SbAsO4 (#15); r2SCAN+rVV10; net moment per formula unit 0.00 μB
GeAs2Se4 (#8); rev-vdW-DF2; net moment per formula unit 0.00 μB
CrW2Ni9 (P-3m1); DFT-LDA (remark: another spin order may be lower); net moment per formula unit 4.83 μB
Sr3CaS4 (#65); r²SCAN; net moment per formula unit 0.00 μB